Calculated properties

Crystal; Symmetry; Functional; La 5d partial density of states at the Fermi level per eV per La atom; La 4f partial density of states at the Fermi level per eV per La atom; Pd 4d partial density of states at the Fermi level per eV per Pd atom; Sn 5s partial density of states at the Fermi level per eV per Sn atom; Sn 5p partial density of states at the Fermi level per eV per Sn atom
LaPd₂Sn₃; Pbcm; r2SCAN; 0.52; 0.089; 0.18; 0.051; 0.33